Calculated properties

| compound | space group | functional | remark | result |
|---|---|---|---|---|
| zinc-blende SnC | F-43m | DFT-PBEsol | - | unit-cell volume (Z = 4) 127.6 Å³ |
| CoB (cobalt monoboride) | Pnma | B3LYP | - | conventional cell volume (8 atoms) 61.44 Å³; volume per atom 7.680 Å³ |
| HgZn3S2Se2 | P3m1 | r²SCAN+D3(BJ) | - | unit-cell volume (8 atoms) 178.3 Å³; volume per atom 22.29 Å³ |
| Pb4STe2Se | C2/m | PET-OMAD-S (machine-learned potential) | - | unit-cell volume (16 atoms) 482.0 Å³ |
| CdHgZn2S4 | Fmm2 | PET-OMAD-S (machine-learned potential) | - | cell volume V (32 atoms) 701.9 Å³; volume per atom 21.93 Å³ |
| Ru3PtAl4 | Pmmm | N12 | - | volume of the conventional unit cell (8 atoms) 106.6 Å³ |
| Ag2MnGeSe4 | I-42m | PET-OMat-S (machine-learned potential) | - | cell volume V (16 atoms) 416.8 Å³; volume per atom 26.05 Å³ |
| In2Ga2PSb3 | Cm | DFT-r2SCAN | - | volume of the unit cell 471.5 Å³; number of formula units Z 2 |
| Sn (elemental tin) | Pm-3m | PBE+rVV10L | - | unit cell volume (1 atom) 28.81 Å³ |
| Zr4Fe4Ge7 | I4/mmm | DFT-r2SCAN | - | cell volume V 942.6 Å³; number of formula units Z 4 |
| SrNi2Si | R-3m | DFT (LDA) | - | cell volume (hexagonal axes, Z = 3) 208.6 Å³; volume per atom 17.39 Å³ |
| Ag2Co2AlGaO6 | Pmm2 | DFT-PBE | not the ground state | conventional cell volume 140.2 Å³; number of formula units Z 1 |
| Ga5Al2As3Sb4 | R3m | DFT-PBEsol | - | unit cell volume (hexagonal axes, 42 atoms) 1104 Å³ |
| H3GaNF3 | Aem2 | PBEsol+D3(BJ) | - | unit cell volume (Z = 4) 279.8 Å³ |
| RbCu2MoBr8 | P-1 | r²SCAN+U+rVV10 | - | unit cell volume 360.1 Å³; number of atoms in the cell 12 |
| Ca2CrRuO6 | C2/m | r²SCAN+U | - | unit cell volume 221.8 Å³; number of formula units Z 2 |
| Li6BiSb | P4/mmm | PET-OMAD-S (machine-learned potential) | - | unit cell volume (Z = 1) 141.6 Å³; volume per atom 17.70 Å³ |
| Pt3Se4Te2 | P3m1 | PBE+D3(BJ) | - | unit cell volume (9 atoms) 189.2 Å³; volume per atom 21.03 Å³ |
| MgInGa | P-62m | DFT-r2SCAN | - | unit cell volume 192.7 Å³; number of formula units Z 3; volume per atom 21.41 Å³ |
| AgInSe2 (AISe) | R-3m | HISS | - | unit cell volume (hexagonal axes) 270.5 Å³; number of formula units Z 3 |
| Pb (elemental lead) | Fm-3m | LAK | - | unit cell volume (4 atoms) 140.9 Å³ |
| NaSbO3 | P4/mbm | DFT-PBEsol | - | volume of the conventional unit cell 116.9 Å³; number of atoms in the cell 10; volume per atom 11.69 Å³ |
| PrSF | P4/nmm | DFT-PBEsol | - | unit cell volume 103.8 Å³; number of atoms in the cell 6 |
| Li5Ag3Be4F16·4H2O | P1 | DFT-r2SCAN | - | cell volume (40 atoms) 435.6 Å³ |